First-principles data

Q: What does PBE+U give for Fe2AlO4 spinel?
A: The unit cell volume is 580.9 Å³, the number of atoms in the cell is 56 and the volume per atom is 10.37 Å³.

Task: estimate the r2SCAN+U result for Cl6 Tc1 V1 [R-3, no. 148].
Answer: volume of the conventional unit cell (hexagonal axes, Z = 3) 527.0 Å³ and volume per atom 21.96 Å³

Q: What does r2SCAN+D4+SOC give for Sb2 Se2 Te1 [Cm, no. 8]?
A: The unit cell volume is 291.5 Å³ and the number of atoms in the cell is 10.

Task: estimate the r2SCAN+rVV10 result for Al1 Bi1 Cd1 Mg1 Te2 [R3m, no. 160].
Answer: unit cell volume (hexagonal axes, Z = 3) 557.8 Å³